DFT results

Compound  Symmetry  Method  Remark  Result
AlHgISe  P3m1  PBEsol  doubtful: it relaxed to a cell whose proportions differ from the given one's by over 8%  volume of the conventional unit cell (Z = 1) 123.2 Å³
GeHfO6Zn2  R3  PBEsol  -  volume of the conventional unit cell (hexagonal axes, Z = 3) 319.2 Å³
AlInS4Zn  I-4  PET-MAD-S 1.6+D3(BJ) (machine-learned potential)  -  volume of the conventional unit cell (Z = 2) 306.9 Å³
BaIr2O12Ru2Sr  C2  r2SCAN  doubtful  volume of the conventional unit cell 520.7 Å³; number of formula units Z 2; volume per atom 14.46 Å³
gamma-titanium aluminide  -  PBEsol  -  volume of the conventional unit cell 31.54 Å³; number of formula units Z 1
SiB6CP6  R3m  r2SCAN+rVV10  -  volume of the conventional unit cell (hexagonal axes) 480.9 Å³; number of atoms in the cell 42
inverse perovskite InNSc3  -  r2SCAN  -  volume of the conventional unit cell 88.94 Å³; number of formula units Z 1; volume per atom 17.79 Å³
HgMgTe2  I-42d  AM05  -  volume of the conventional unit cell (16 atoms) 552.2 Å³
B2PAs  P-4m2  PBEsol  -  volume of the conventional unit cell 50.17 Å³; number of atoms in the cell 4
B19 VPt  Pmma  PBEsol  -  volume of the conventional unit cell (4 atoms) 55.10 Å³
Cl6CsNiY  P312  r2SCAN+U+rVV10  -  volume of the conventional unit cell 287.7 Å³; number of formula units Z 1
FeMgSn4  I4/mcm  r2SCAN  -  volume of the conventional unit cell 531.1 Å³; number of atoms in the cell 24
GaIn3Mg4  P4/mmm  r2SCAN  -  volume of the conventional unit cell 173.6 Å³; number of formula units Z 1; volume per atom 21.70 Å³
InLaZn3  I4mm  SevenNet-l3i5 (machine-learned potential)  -  volume of the conventional unit cell (Z = 2) 218.1 Å³
N3Y2Zr2  R-3m  r2SCAN  -  volume of the conventional unit cell (hexagonal axes, 21 atoms) 323.6 Å³
HgP4Pb3V  P-43m  PET-MAD-S 1.6 (machine-learned potential)  -  volume of the conventional unit cell 246.0 Å³; number of formula units Z 1
HfO8Ti3  I4/mmm  PBE  -  volume of the conventional unit cell 235.8 Å³; number of formula units Z 2
Ga2MoSnTa8  C2/c  r2SCAN  -  volume of the conventional unit cell 838.1 Å³; number of formula units Z 4
OTeZr  P4/nmm  r2SCAN+rVV10  -  volume of the conventional unit cell (Z = 2) 119.5 Å³
CoPt2Si6  I4/mmm  revPBE  -  volume of the conventional unit cell 276.0 Å³; number of formula units Z 2
CrF6K2Mg  P4_2/mmc  r2SCAN+U  -  volume of the conventional unit cell 543.2 Å³; number of formula units Z 4
Cu4Se6SnZr  Cm  PBEsol  -  volume of the conventional unit cell (24 atoms) 544.0 Å³
KNaLi2Se2  P4mm  PBE+D3(BJ)  -  volume of the conventional unit cell 128.5 Å³; number of formula units Z 1
potassium tetrabromogallate  P2_12_12_1  r2SCAN+rVV10  -  volume of the conventional unit cell (24 atoms) 808.6 Å³